Q: What does r2SCAN meta-GGA give for MgGa$_2$N$_2$ (space group #166)?
A: The r2SCAN-BTE κ$_l$ ∥ a at 300 K is 22.98 W/mK, the b-axis lattice thermal conductivity at 300 K from the Boltzmann transport equation with r2SCAN is 22.98 W/mK, the lattice thermal conductivity along the c axis at 300 K (BTE, r2SCAN) is 23.09 W/mK, the κ-weighted median phonon MFP (r2SCAN, BTE, 300 K) is 51.1 nm, the average LTC at 300 K excluding isotope scattering, from r2SCAN Boltzmann transport calculations is 23.93 W/mK and the 4ph scattering rate Γ$_{4ph}$ normalised by the total rate for heat-carrying modes at 300 K (BTE with r2SCAN force constants) is 3.6 %.

Task: estimate the r2SCAN+rVV10 result for pyrite-type MgSe$_2$ (space group #205).
Answer: r2SCAN-BTE κ$_l$ ∥ a at 300 K 7.39 W/mK, b-axis lattice thermal conductivity at 300 K from the Boltzmann transport equation with r2SCAN 7.39 W/mK, lattice thermal conductivity along the c axis at 300 K (BTE, r2SCAN) 7.39 W/mK, κ-weighted median phonon MFP (r2SCAN, BTE, 300 K) 42.0 nm, average LTC at 300 K excluding isotope scattering, from r2SCAN Boltzmann transport calculations 7.99 W/mK and 4ph scattering rate Γ$_{4ph}$ normalised by the total rate for heat-carrying modes at 300 K (BTE with r2SCAN force constants) 10.0 %

Task: estimate the r2SCAN meta-GGA result for CdAlON (space group #26).
Answer: r2SCAN-BTE κ$_l$ ∥ a at 300 K 26.15 W/mK, b-axis lattice thermal conductivity at 300 K from the Boltzmann transport equation with r2SCAN 15.49 W/mK, lattice thermal conductivity along the c axis at 300 K (BTE, r2SCAN) 19.80 W/mK, κ-weighted median phonon MFP (r2SCAN, BTE, 300 K) 161.6 nm, average LTC at 300 K excluding isotope scattering, from r2SCAN Boltzmann transport calculations 21.31 W/mK and 4ph scattering rate Γ$_{4ph}$ normalised by the total rate for heat-carrying modes at 300 K (BTE with r2SCAN force constants) 8.1 %

Q: What does r2SCAN meta-GGA give for BeSiP$_2$ (space group #122)?
A: The r2SCAN-BTE κ$_l$ ∥ a at 300 K is 124.00 W/mK, the b-axis lattice thermal conductivity at 300 K from the Boltzmann transport equation with r2SCAN is 124.00 W/mK, the lattice thermal conductivity along the c axis at 300 K (BTE, r2SCAN) is 131.02 W/mK, the κ-weighted median phonon MFP (r2SCAN, BTE, 300 K) is 639.0 nm, the average LTC at 300 K excluding isotope scattering, from r2SCAN Boltzmann transport calculations is 128.64 W/mK and the 4ph scattering rate Γ$_{4ph}$ normalised by the total rate for heat-carrying modes at 300 K (BTE with r2SCAN force constants) is 5.1 %.

Q: What does r2SCAN+rVV10 give for Cs2P2S6 (space group Immm)?
A: The r2SCAN-BTE κ$_l$ ∥ a at 300 K is 1.08 W/mK, the b-axis lattice thermal conductivity at 300 K from the Boltzmann transport equation with r2SCAN is 0.51 W/mK, the lattice thermal conductivity along the c axis at 300 K (BTE, r2SCAN) is 0.75 W/mK, the κ-weighted median phonon MFP (r2SCAN, BTE, 300 K) is 8.8 nm, the average LTC at 300 K excluding isotope scattering, from r2SCAN Boltzmann transport calculations is 0.79 W/mK and the 4ph scattering rate Γ$_{4ph}$ normalised by the total rate for heat-carrying modes at 300 K (BTE with r2SCAN force constants) is 16.9 %.

Task: estimate the r2SCAN+rVV10 result for Mg$_2$Pb$_2$AsP$_3$ (space group #5).
Answer: r2SCAN-BTE κ$_l$ ∥ a at 300 K 9.18 W/mK, b-axis lattice thermal conductivity at 300 K from the Boltzmann transport equation with r2SCAN 7.65 W/mK, lattice thermal conductivity along the c axis at 300 K (BTE, r2SCAN) 8.84 W/mK, κ-weighted median phonon MFP (r2SCAN, BTE, 300 K) 221.3 nm, average LTC at 300 K excluding isotope scattering, from r2SCAN Boltzmann transport calculations 8.59 W/mK and 4ph scattering rate Γ$_{4ph}$ normalised by the total rate for heat-carrying modes at 300 K (BTE with r2SCAN force constants) 11.0 %

Task: estimate the r2SCAN meta-GGA result for Cu$_3$In$_2$GaSe$_6$ (space group #5).
Answer: r2SCAN-BTE κ$_l$ ∥ a at 300 K 5.40 W/mK, b-axis lattice thermal conductivity at 300 K from the Boltzmann transport equation with r2SCAN 5.76 W/mK, lattice thermal conductivity along the c axis at 300 K (BTE, r2SCAN) 5.63 W/mK, κ-weighted median phonon MFP (r2SCAN, BTE, 300 K) 221.2 nm, average LTC at 300 K excluding isotope scattering, from r2SCAN Boltzmann transport calculations 5.62 W/mK and 4ph scattering rate Γ$_{4ph}$ normalised by the total rate for heat-carrying modes at 300 K (BTE with r2SCAN force constants) 16.0 %

Q: What does r2SCAN+rVV10 give for K$_4$Sr$_{28}$Sn$_{11}$Bi$_{28}$ (space group #16)?
A: The r2SCAN-BTE κ$_l$ ∥ a at 300 K is 0.33 W/mK, the b-axis lattice thermal conductivity at 300 K from the Boltzmann transport equation with r2SCAN is 0.26 W/mK, the lattice thermal conductivity along the c axis at 300 K (BTE, r2SCAN) is 0.27 W/mK, the κ-weighted median phonon MFP (r2SCAN, BTE, 300 K) is 15.4 nm, the average LTC at 300 K excluding isotope scattering, from r2SCAN Boltzmann transport calculations is 0.29 W/mK and the 4ph scattering rate Γ$_{4ph}$ normalised by the total rate for heat-carrying modes at 300 K (BTE with r2SCAN force constants) is 7.5 %.

Q: What does r2SCAN+rVV10 give for HgCd$_3$Se$_4$ (space group #121)?
A: The r2SCAN-BTE κ$_l$ ∥ a at 300 K is 1.07 W/mK, the b-axis lattice thermal conductivity at 300 K from the Boltzmann transport equation with r2SCAN is 1.07 W/mK, the lattice thermal conductivity along the c axis at 300 K (BTE, r2SCAN) is 1.10 W/mK, the κ-weighted median phonon MFP (r2SCAN, BTE, 300 K) is 8.8 nm, the average LTC at 300 K excluding isotope scattering, from r2SCAN Boltzmann transport calculations is 1.09 W/mK and the four-phonon contribution to the total scattering rate of heat-carrying phonons at 300 K (dispersion-corrected r2SCAN) is 43 %.

Task: estimate the r2SCAN meta-GGA result for Ag$_2$ScAlO$_4$ (space group #164).
Answer: r2SCAN-BTE κ$_l$ ∥ a at 300 K 18.24 W/mK, b-axis lattice thermal conductivity at 300 K from the Boltzmann transport equation with r2SCAN 18.24 W/mK, lattice thermal conductivity along the c axis at 300 K (BTE, r2SCAN) 22.47 W/mK, κ-weighted median phonon MFP (r2SCAN, BTE, 300 K) 32.4 nm, average LTC at 300 K excluding isotope scattering, from r2SCAN Boltzmann transport calculations 19.80 W/mK and 4ph scattering rate Γ$_{4ph}$ normalised by the total rate for heat-carrying modes at 300 K (BTE with r2SCAN force constants) 13.7 %

Task: estimate the r2SCAN meta-GGA result for BeRh$_2$O$_4$ (space group #62).
Answer: r2SCAN-BTE κ$_l$ ∥ a at 300 K 62.84 W/mK, b-axis lattice thermal conductivity at 300 K from the Boltzmann transport equation with r2SCAN 74.92 W/mK, lattice thermal conductivity along the c axis at 300 K (BTE, r2SCAN) 65.46 W/mK, κ-weighted median phonon MFP (r2SCAN, BTE, 300 K) 214.2 nm, average LTC at 300 K excluding isotope scattering, from r2SCAN Boltzmann transport calculations 68.06 W/mK and 4ph scattering rate Γ$_{4ph}$ normalised by the total rate for heat-carrying modes at 300 K (BTE with r2SCAN force constants) 2.0 %

Task: estimate the r2SCAN meta-GGA result for BaGa$_2$O$_3$S (space group #44).
Answer: r2SCAN-BTE κ$_l$ ∥ a at 300 K 2.12 W/mK, b-axis lattice thermal conductivity at 300 K from the Boltzmann transport equation with r2SCAN 1.26 W/mK, lattice thermal conductivity along the c axis at 300 K (BTE, r2SCAN) 1.61 W/mK, κ-weighted median phonon MFP (r2SCAN, BTE, 300 K) 24.7 nm, average LTC at 300 K excluding isotope scattering, from r2SCAN Boltzmann transport calculations 1.67 W/mK and 4ph scattering rate Γ$_{4ph}$ normalised by the total rate for heat-carrying modes at 300 K (BTE with r2SCAN force constants) 19.9 %

Task: estimate the r2SCAN+rVV10 result for Sr$_2$SCl$_2$ (space group #166).
Answer: r2SCAN-BTE κ$_l$ ∥ a at 300 K 4.71 W/mK, b-axis lattice thermal conductivity at 300 K from the Boltzmann transport equation with r2SCAN 4.71 W/mK, lattice thermal conductivity along the c axis at 300 K (BTE, r2SCAN) 0.99 W/mK, κ-weighted median phonon MFP (r2SCAN, BTE, 300 K) 27.9 nm, average LTC at 300 K excluding isotope scattering, from r2SCAN Boltzmann transport calculations 3.50 W/mK and 4ph scattering rate Γ$_{4ph}$ normalised by the total rate for heat-carrying modes at 300 K (BTE with r2SCAN force constants) 9.5 %

Task: estimate the r2SCAN meta-GGA result for NaCa$_2$Mg$_2$V$_3$O$_{12}$ (space group #142).
Answer: r2SCAN-BTE κ$_l$ ∥ a at 300 K 3.36 W/mK, b-axis lattice thermal conductivity at 300 K from the Boltzmann transport equation with r2SCAN 3.36 W/mK, lattice thermal conductivity along the c axis at 300 K (BTE, r2SCAN) 3.25 W/mK, κ-weighted median phonon MFP (r2SCAN, BTE, 300 K) 25.1 nm, average LTC at 300 K excluding isotope scattering, from r2SCAN Boltzmann transport calculations 3.33 W/mK and 4ph scattering rate Γ$_{4ph}$ normalised by the total rate for heat-carrying modes at 300 K (BTE with r2SCAN force constants) 6.3 %

Task: estimate the r2SCAN meta-GGA result for monoclinic calcium pyroniobate.
Answer: r2SCAN-BTE κ$_l$ ∥ a at 300 K 3.11 W/mK, b-axis lattice thermal conductivity at 300 K from the Boltzmann transport equation with r2SCAN 2.38 W/mK, lattice thermal conductivity along the c axis at 300 K (BTE, r2SCAN) 1.68 W/mK, κ-weighted median phonon MFP (r2SCAN, BTE, 300 K) 20.8 nm, average LTC at 300 K excluding isotope scattering, from r2SCAN Boltzmann transport calculations 2.38 W/mK and 4ph scattering rate Γ$_{4ph}$ normalised by the total rate for heat-carrying modes at 300 K (BTE with r2SCAN force constants) 6.8 %